{"compound": "wurtzite BP", "space_group": "P63mc", "method": "PET-OMat-S (machine-learned potential)", "conventional cell volume (Z = 2) [Å³]": 47.09, "volume per atom [Å³]": 11.77}
{"compound": "trigonal Bi₂Te₃", "space_group": "P3̄m1", "method": "r²SCAN+D4", "conventional cell volume (5 atoms) [Å³]": 180.0, "volume per atom [Å³]": 36.01}